Task: estimate the r2SCAN, from the optical spectrum result for SrPo6Te2 (space group #129).
Answer: plasma frequency of the conduction electrons 7.41 eV

Q: What does HSE06 give for VCsBr3 (space group #194)?
A: The bandgap calculated with the HSE06 hybrid functional is 4.09 eV.

Q: What does PET-OMAD-S (machine-learned potential) give for WSiN2 (space group #156)?
A: The lowest Γ-point phonon frequency excluding acoustic modes (imaginary reported as negative) is 152.4 cm⁻¹.

Task: estimate the r2SCAN result for silver orthovanadate (space group #161).
Answer: theoretical density 6.36 g/cm^3, energy relative to competing phases 31 meV/atom and E_coh 4.31 eV atom⁻¹

Q: What does PBEsol give for antifluorite dipotassium monosulfide?
A: The lowest Γ-point phonon frequency excluding acoustic modes (imaginary reported as negative) is 128.3 cm⁻¹.

Task: estimate the r2SCAN+rVV10 result for α-cobaltous iodide (space group #164).
Answer: calculated lowest direct bandgap 1.10 eV

Q: What does r2SCAN+D4 give for HgAgNO3 (space group #8)?
A: The E_form is -0.24 eV atom⁻¹.

Task: estimate the LDA result for the (100) In3AsSb2 surface (space group #119) (4.5 Å film).
Answer: surface ionization energy 4.99 eV